InGa2P3 (I-4m2), -2.4% biaxial strain in the (001) plane by GFN1-xTB (tight binding) => lowest Γ-point phonon frequency excluding acoustic modes (imaginary reported as negative) 63.69 cm^-1